crystal, space group, case, method, remark, result
orthorhombic Bi2SnPt3, Cmcm, "(110) surface plane, slab: large", RPBE, -, ΔE_O (RPBE) 1.19 eV; energy of adsorption of OH (GGA-RPBE) 0.05 eV; energy of adsorption of O minus that of OH using the Hammer–Hansen–Nørskov revised PBE (RPBE) functional 1.14 eV
2H-MoS2, -, "W on the Mo site, at the chemical potential limit most favorable to the defect", r²SCAN+rVV10 with HSE06 band edges, "further charges may be stable; The perfect crystal gains by a distortion that a defect or a carrier set off in another calculation, so it is probably unstable at 0 K, and these numbers are for the undistorted form", formation energy for EF in the middle of the band gap 0.05 eV